First-principles data

Na2InNbO4 [I-42m] by MACE-MPA-0 (machine-learned potential) (remark: doubtful: it relaxed to a cell whose proportions differ from the given one's by over 8%) → lowest optical phonon at the zone centre (negative if imaginary) -68.84 cm⁻¹
O1 Sc6 [P3̄1m], (0001) in-plane biaxial strain of -2.4% by MS1 → density of states within about 0.2 eV of the Fermi level 1.438 states/eV per atom, energy relative to the unstrained cell 13.71 meV/atom, mean in-plane stress, positive in tension -3.789 GPa
delafossite CuRhO₂ [R3̄m] by r²SCAN → distance to the next valence band 0.44 eV
Mo1 O8 Sr4 V1 [C2/m] by r²SCAN+U → bulk over shear modulus 1.73, longitudinal sound speed 6.65 km/s, transverse sound speed 3.80 km/s, mean sound speed 4.23 km/s, Debye temperature 525 K, minimum lattice thermal conductivity 1.4 W/(m K)